Simulation summary

compound	space group	method	E − E(Cm ordering) [meV/atom]
BaAg2SiS3Se	Cmc2_1, orthorhombic	DFT-HSE06	-0.294